Simulation summary

orthorhombic Mo₂Co₃Si₄ in Imm2, no. 44
functional: MACE-MPA-0 (machine-learned potential)
unit cell volume (Z = 2): 252.0 Å³